CdReO4Br in C2/m
functional: r²SCAN
unit-cell volume: 602.0 Å³
number of formula units Z: 4

Sr3RuFe2O9 in P4/mmm
functional: r²SCAN
unit-cell volume: 175.9 Å³
number of atoms in the cell: 15

orthorhombic VFeCo₂As₂ in Pmn2₁
functional: r²SCAN
unit-cell volume: 153.7 Å³
number of formula units Z: 2

monoclinic TlAgSi₂O₆ in C2/c
functional: r²SCAN
unit-cell volume (40 atoms): 500.8 Å³

RbLiBr2 in R-3m
functional: DFT-LDA
unit-cell volume (hexagonal axes): 322.3 Å³
number of formula units Z: 3

cubic Pt₃Bi₂S₂ in I2₁3
functional: HSEsol
unit-cell volume (Z = 4): 587.4 Å³

PbSi6C in P-42m
functional: r²SCAN
unit-cell volume (8 atoms): 151.3 Å³
volume per atom: 18.91 Å³

Fe3N3H2 in Cm
functional: r²SCAN
unit-cell volume (16 atoms): 162.1 Å³
volume per atom: 10.13 Å³

rhombohedral Li₃YNi₈ in R3m
functional: r²SCAN
unit-cell volume (hexagonal axes): 458.6 Å³
number of atoms in the cell: 36

HfV11O30 in Pm
functional: r²SCAN+U
unit-cell volume: 538.9 Å³
number of atoms in the cell: 42

orthorhombic KSCN in Ima2
functional: GGA-PBEsol
unit-cell volume: 347.5 Å³
number of formula units Z: 4
volume per atom: 21.72 Å³

orthorhombic Ca₂Ir₂Ni in Immm
functional: r²SCAN
unit-cell volume (Z = 2): 197.5 Å³

rhombohedral Co₂Au₃ in R3̄m
functional: GGA-PBE
unit-cell volume (hexagonal axes): 232.6 Å³
number of formula units Z: 3

LiPt4Ga8 in Pm-3m
functional: r²SCAN
unit-cell volume (13 atoms): 213.1 Å³

4H-SnS₂ in P6₃mc
functional: PBEsol+D3(BJ)
unit-cell volume (Z = 2): 126.5 Å³

tetragonal La₁₂YAl₃N₆ in P4/mmm
functional: r²SCAN
unit-cell volume: 533.5 Å³
number of formula units Z: 1
volume per atom: 24.25 Å³

rhombohedral NiPd in R3̄m
functional: GGA-PBE
unit-cell volume (hexagonal axes): 80.02 Å³
number of atoms in the cell: 6

rhombohedral Mg₄Be₃S₆Se in R3m
functional: r²SCAN
unit-cell volume (hexagonal axes): 815.2 Å³
number of atoms in the cell: 42

trigonal Ti₂HfCN₂ in P3m1
functional: GGA-PBEsol
unit-cell volume: 61.57 Å³
number of atoms in the cell: 6
volume per atom: 10.26 Å³

tetragonal LuMnGe in P4/nmm
functional: r²SCAN
unit-cell volume (Z = 2): 112.8 Å³

monoclinic CaNi₂Sn₂ in P2₁/m
functional: GGA-PBE
unit-cell volume: 202.4 Å³
number of formula units Z: 2

SiSbTe3 in Cm
functional: r²SCAN+rVV10
unit-cell volume (10 atoms): 292.6 Å³

LaBi4AgS8 in R3m
functional: r²SCAN
unit-cell volume (hexagonal axes): 1220 Å³
number of formula units Z: 3
volume per atom: 29.04 Å³

monoclinic TiMo₂IrO₈ in P2/m
functional: MACE-MPA-0 (machine-learned potential)
unit-cell volume (Z = 1): 139.0 Å³
volume per atom: 11.59 Å³

Ga2AsBi in R3m
functional: GGA-PBEsol
unit-cell volume (hexagonal axes, 12 atoms): 326.3 Å³

trigonal BaCuO₂ in P3₁21
functional: r²SCAN+U
unit-cell volume (12 atoms): 198.0 Å³

tetragonal Zr₄CN₃ in I4/mmm
functional: GGA-PBEsol
unit-cell volume: 192.5 Å³
number of formula units Z: 2
volume per atom: 12.03 Å³

monoclinic Zr₂TiMoSe₈ in P2/m
functional: rev-vdW-DF2
unit-cell volume (12 atoms): 271.8 Å³

RbAuI3 in C2/m
functional: GGA-PBEsol
unit-cell volume (Z = 4): 781.4 Å³

rhombohedral Hf₂In₂C in R3̄m
functional: PET-OMat-S (machine-learned potential)
unit-cell volume (hexagonal axes): 295.3 Å³
number of atoms in the cell: 15
volume per atom: 19.69 Å³

tetragonal ordered Cd₀.₂Zn₀.₈Se in I4̄m2
functional: DFT-LDA
unit-cell volume (20 atoms): 454.9 Å³
volume per atom: 22.75 Å³

hexagonal Li₆PAs in P6̄m2
functional: SCAN
unit-cell volume: 121.9 Å³
number of formula units Z: 1